bismuth sulfide iodide (space group P2_1/m) | rVV10 | lowest q = 0 optical phonon frequency ν_opt (minus sign if imaginary): 39.50 cm-1
cubic KCl(110)/orthorhombic Zn2SnO4(010) [spinel (110)] stack, fit 3 | r²SCAN+rVV10 | work of separation: 0.807 J m-2 | shortest film–substrate distance: 2.55 Å | interface dipole potential step ΔV: -1.34 eV
SnMn2Na2S6 (space group C2/m) | r2SCAN meta-GGA | energy above hull (E_hull): 12 meV atom⁻¹ | cohesive energy of the solid: 3.66 eV atom⁻¹ | ρ: 3.32 g/cm^3 | DFT+SOC formation energy: -0.966 eV atom⁻¹
Bi2OF4 (space group C2/c), mobile electrons | HSE06 + spin-orbit coupling | peak τ-scaled power factor σS²/τ at room temperature: 8.8 ×10¹⁰ W/(m K² s) | peak τ-scaled power factor σS²/τ at 600 K: 15 ×10¹⁰ W/(m K² s) | peak τ-scaled power factor σS²/τ at 900 K: 18 ×10¹⁰ W/(m K² s)
PtO4 (space group C2/m) | r²SCAN+rVV10 | stiffness coefficient c46: -3.5 GPa
amorphous Al40O60 (at.%), B incorporated on the Al site, mean across sites | HSE06 hybrid DFT (remark: this method failed its lab check; a learned potential made the glass; the carrier often lies away from the defect) | (+/0) donor level above the valence band: 0.61 eV | (+/0) donor level below the conduction band: 4.86 eV
K2Mn(SeO4)2·2H2O (space group P-1) | r²SCAN+U | H a-axis RMS displacement at 298 K: 0.187 Å | u_rms(H) along b at 298 K: 0.214 Å | rms vibrational amplitude of hydrogen in the c direction at 298 K: 0.185 Å | Se a-axis RMS displacement at 298 K: 0.098 Å | u_rms(Se) along b at 298 K: 0.121 Å | rms vibrational amplitude of selenium in the c direction at 298 K: 0.126 Å
Cr8Mo (space group I4/mmm) | HSE06 hybrid DFT | enthalpy of formation: 0.96 eV atom⁻¹
Mg4RuIrGe2 (space group P-6m2) | r2SCAN meta-GGA | free-carrier plasma energy without interband screening: 5.08 eV | smallest principal Drude plasma energy ħω_p: 2.36 eV | lowest plasmon energy ħω_pl: 17.17 eV | solar absorptivity of the opaque material: 47 % | hyperbolic window width: 0.00 eV
In2Ba (space group Imma), mobile electrons | HSE06 + spin-orbit coupling | thermoelectric power at 600 K and a carrier density of 1e+18 cm⁻³: 2 μV K⁻¹ | thermoelectric power at 600 K and a carrier density of 1e+19 cm⁻³: 2 μV K⁻¹ | thermoelectric power at 600 K and a carrier density of 1e+20 cm⁻³: 1 μV K⁻¹ | thermoelectric power at 600 K and a carrier density of 1e+21 cm⁻³: -9 μV K⁻¹
Li2CaGeO4 (space group I-42m), (001) surface, ending in half a plane of Li over 2 O | r2SCAN meta-GGA | outward displacement of the outermost Li atoms relative to the slab centre: 0.05 Å
Sn2BaBrF5 (space group P4/nmm) | r²SCAN shifted to the HSE06 gap | RI (long-wavelength limit): 1.99 | electronic dielectric constant: 3.94 | refractive index at 589 nm: 2.06 | Δn(λ → ∞): 0.080 | refractive-index anisotropy at 589 nm: 0.103 | Abbe's number: 18
WYO4 (space group C2) | r²SCAN+U | root-mean-square displacement of Y along one axis at 0 K: 0.035 Å | root-mean-square displacement of W along one axis at 0 K: 0.027 Å | root-mean-square displacement of O along one axis at 0 K: 0.054 Å
bcc Nb(100)/tetragonal Zr2Si(001) stack | r²SCAN+rVV10 | work of separation: 4.74 J m-2 | shortest film–substrate distance: 2.64 Å | V_CPD: -1.20 eV
GaAgSTe (space group I2_12_12_1) | LDA (VWN) | calculated band gap: 0.42 eV
GaIn5As2Sb4 (space group P3m1) | PET-OMat-S (machine-learned potential) | lowest q = 0 optical phonon frequency ν_opt (minus sign if imaginary): 21.33 cm-1
lead zirconate titanate 50/50 (space group Cm) | r2SCAN meta-GGA (remark: signs depend on the cell's orientation) | electro-optic tensor element r42: -3.82 pm/V | electro-optic tensor element r51: 3.64 pm/V | electro-optic tensor element r62: 1.17 pm/V | electro-optic tensor element r21: 0.50 pm/V
Ba5SiO4Cl6 (space group C2/c) | r2SCAN meta-GGA | stiffness coefficient c46: -3.5 GPa
BeCN2 (space group I-42d) | BEEF-vdW | incompressibility: 102 GPa
Ga2AgCa8 (space group C2/m) | r2SCAN meta-GGA | free-carrier plasma frequency: 1.79 eV | √⟨v_F²⟩: 2.53 ×10⁵ m/s | ρ·λ: 43.6 ×10⁻¹⁶ Ω m² | minimum plasma frequency: 1.44 eV | maximum plasma energy ħω_p: 1.99 eV | ρ0λ along the best axis: 37.7 ×10⁻¹⁶ Ω m²
Mo2YSbO9 (space group C2/c), N incorporated on the O sublattice, at (0.19, 0.41, 0.92), Wyckoff 8f | DD-RSH-CAM | (+/0) donor level above the valence band: 1.78 eV | (+/0) donor level below the conduction band: 3.68 eV | (0/−) acceptor level above the valence band: 2.30 eV | (0/−) acceptor level below the conduction band: 3.16 eV
ThMnBr6 (space group P-31m) | r²SCAN+U+rVV10 | energy above hull (E_hull): 91 meV atom⁻¹ | ρ: 4.68 g/cm^3 | DFT+SOC formation energy: -1.614 eV atom⁻¹
ε-Cu3Sn (space group Pmmn), interstitial Cl | r2SCAN meta-GGA (remark: with the framework broken) | binding energy (BE) of one additional Cl atom: -1.83 eV
ordered WS1.5Te0.5 (space group C2/m), nanosheet, 2-layer slab | r²SCAN+D3(BJ) | energy of cleavage: 0.50 J m-2
MgHfPtPd (space group F-43m) | DFT-LDA | D(E) averaged from about 0.2 eV below to about 0.2 eV above EF: 0.545 states/eV per atom | Fermi velocity averaged over the Fermi surface: 6.075 10⁵ m/s
ZrZnBi2O6 (space group Pc) | r²SCAN+rVV10 | ρ: 8.12 g/cm^3 | decomposition energy (negative if stable): 58 meV atom⁻¹ | cohesive energy of the solid: 5.07 eV atom⁻¹
La2Bi7O14 (space group P1) | r²SCAN+rVV10 | magnetic moment: 0.00 Bohr magnetons per atom
Tl2K2CsH5 (space group C2/m) | r2SCAN meta-GGA | lowest q = 0 optical phonon frequency ν_opt (minus sign if imaginary): -253.2 cm-1
Lu2BaO4 (space group Pnma), calculated at 300 K | r2SCAN meta-GGA | cubic anharmonic force as a percentage of the harmonic force at classical thermal displacements: 15 | percentage share of four-phonon interactions in the scattering of heat-conducting phonons: 4 | 100 × κC/(κP + κC): 6
CuNiRu (space group P4mm), constrained to the CoNiCu lattice | r2SCAN meta-GGA | lowest q = 0 optical phonon frequency ν_opt (minus sign if imaginary): 97.12 cm-1
BaRhIrSn2 (space group P4/nmm), (100) surface, 9.2 Å film | r²SCAN+SOC (remark: doubtful: it includes the strain energy of another functional's geometry) | γ_surf: 0.91 J m-2
ScAcRb2S4 (space group P2/m) | r²SCAN+rVV10 | electron DOS effective mass: 1.1 m_0 | conduction band effective density of states Nc at room temperature: 2.8e+19 cm⁻³ | energy separation between the two lowest conduction bands: 0.11 eV | hole effective mass: 0.96 m_0 | hole density-of-states effective mass: 1.2 m_0 | effective valence band density of states (300 K): 3.5e+19 cm⁻³